Simulation summary

Zn3V2TeO10 (space group P21/c) by r2SCAN -> shear modulus G 25.3 GPa, E-modulus 67.8 GPa, ν 0.34, calculated density 4.48 g/cm³, bulk modulus 67.2 GPa, Ranganathan–Ostoja-Starzewski anisotropy index 0.38 [measured: Zn3V2TeO10 (phase not stated): density 4.447 g/cm³ (calculated from X-ray cell)]
trigonal Ti2W (space group P-3m1) by r2SCAN+rVV10 -> shear modulus G 54 GPa, E-modulus 147 GPa